## Sc2S [P63mc]
DFT-r2SCAN results
energy above hull: 36 meV/atom
cohesive energy: 5.05 eV/atom
states at Fermi level: 0.65 per eV per atom
unenhanced Sommerfeld coefficient: 4.59 mJ/(mol K²)
density: 3.26 g/cm³

## CaAlGe [P-6m2, no. 187]
DFT-r2SCAN results
energy above hull: 42 meV/atom
cohesive energy: 3.71 eV/atom
states at Fermi level: 0.33 per eV per atom
unenhanced Sommerfeld coefficient: 2.31 mJ/(mol K²)
density: 3.39 g/cm³

## Mg2Zn2Sn [Cmmm]
DFT-r2SCAN results
energy above hull: 104 meV/atom
cohesive energy: 2.00 eV/atom
states at Fermi level: 0.32 per eV per atom
unenhanced Sommerfeld coefficient: 3.75 mJ/(mol K²)
density: 5.12 g/cm³
formation energy with spin-orbit coupling: -0.072 eV/atom

## Sr2Au7Sn [P-4m2]
DFT-r2SCAN results
energy above hull: 40 meV/atom
cohesive energy: 3.60 eV/atom
states at Fermi level: 0.28 per eV per atom
unenhanced Sommerfeld coefficient: 6.6 mJ/(mol K²)
density: 12 g/cm³
formation energy with spin-orbit coupling: -0.515 eV/atom

## Na2PdPb [C2/m, no. 12]
DFT-r2SCAN results
energy above hull: 22 meV/atom
cohesive energy: 2.53 eV/atom
states at Fermi level: 0.42 per eV per atom
unenhanced Sommerfeld coefficient: 4.00 mJ/(mol K²)
density: 5.85 g/cm³
formation energy with spin-orbit coupling: -0.273 eV/atom

## Zr5AuZn4 [P4/mmm]
DFT-r2SCAN results
energy above hull: 28 meV/atom
cohesive energy: 4.13 eV/atom
states at Fermi level: 0.40 per eV per atom
unenhanced Sommerfeld coefficient: 9.4 mJ/(mol K²)
density: 8.14 g/cm³
formation energy with spin-orbit coupling: -0.356 eV/atom

## CaLa2Ru6P6 [Immm]
DFT-r2SCAN results
energy above hull: 2 meV/atom
cohesive energy: 5.65 eV/atom
states at Fermi level: 0.42 per eV per atom
unenhanced Sommerfeld coefficient: 14.7 mJ/(mol K²)
density: 7.05 g/cm³

## Ca2Au3ZnGa4 [P-4m2, no. 115]
DFT-r2SCAN results
energy above hull: 8 meV/atom
cohesive energy: 3.29 eV/atom
states at Fermi level: 0.40 per eV per atom
unenhanced Sommerfeld coefficient: 9.4 mJ/(mol K²)
density: 8.49 g/cm³
formation energy with spin-orbit coupling: -0.584 eV/atom

## Co3NiN [Pm-3m, no. 221]
DFT-r2SCAN results
energy above hull: 97 meV/atom
cohesive energy: 4.65 eV/atom
states at Fermi level: 0.99 per eV per atom
unenhanced Sommerfeld coefficient: 11.70 mJ/(mol K²)
density: 8.17 g/cm³

## CaLaBi [I4/mmm, no. 139]
r2SCAN+rVV10 results
energy above hull: 5 meV/atom
cohesive energy: 3.93 eV/atom
states at Fermi level: 0.46 per eV per atom
unenhanced Sommerfeld coefficient: 3.27 mJ/(mol K²)
density: 6.48 g/cm³
formation energy with spin-orbit coupling: -0.907 eV/atom

## HfRhPtZn [I-4m2, no. 119]
DFT-r2SCAN results
energy above hull: 1 meV/atom
cohesive energy: 5.68 eV/atom
states at Fermi level: 0.26 per eV per atom
unenhanced Sommerfeld coefficient: 2.40 mJ/(mol K²)
density: 14.47 g/cm³
formation energy with spin-orbit coupling: -0.939 eV/atom

## TiNb3Cr8 [P3m1]
DFT-r2SCAN results
energy above hull: 140 meV/atom
cohesive energy: 4.18 eV/atom
states at Fermi level: 0.63 per eV per atom
unenhanced Sommerfeld coefficient: 17.9 mJ/(mol K²)
density: 7.51 g/cm³

## Fe2CuAl2 [R-3m]
DFT-r2SCAN results
energy above hull: 43 meV/atom
cohesive energy: 4.28 eV/atom
states at Fermi level: 0.37 per eV per atom
unenhanced Sommerfeld coefficient: 4.30 mJ/(mol K²)
density: 6.08 g/cm³

## Sc5HfAs6 [C2/m, no. 12]
DFT-r2SCAN results
energy above hull: 0.0 meV/atom
cohesive energy: 5.18 eV/atom
states at Fermi level: 0.18 per eV per atom
unenhanced Sommerfeld coefficient: 5.2 mJ/(mol K²)
density: 5.81 g/cm³
formation energy with spin-orbit coupling: -1.540 eV/atom

## Ti2CoNiIr2Al2 [P-4m2, no. 115]
DFT-r2SCAN results
energy above hull: 0.0 meV/atom
cohesive energy: 5.90 eV/atom
states at Fermi level: 0.45 per eV per atom
unenhanced Sommerfeld coefficient: 8.56 mJ/(mol K²)
density: 10.03 g/cm³
cohesive energy with spin-orbit coupling: 5.69 eV/atom

## TaPt6Sn [P4/mmm]
DFT-r2SCAN results
energy above hull: 29 meV/atom
cohesive energy: 6.22 eV/atom
states at Fermi level: 0.47 per eV per atom
unenhanced Sommerfeld coefficient: 8.88 mJ/(mol K²)
density: 19.03 g/cm³
formation energy with spin-orbit coupling: -0.525 eV/atom